| Formula | Symmetry | Functional | net spin moment [μB per atom] |
|---|---|---|---|
| rhombohedral Sc2BCl | R-3m | r²SCAN+rVV10 | 0.00 |
| hexagonal Co6BP2 | P-62m | DFT-r2SCAN | 0.61 |
| rhombohedral InAgS2 | R-3m | r²SCAN+rVV10 | 0.00 |
| monoclinic OsSr2O5 | C2/m | DFT-r2SCAN | 0.00 |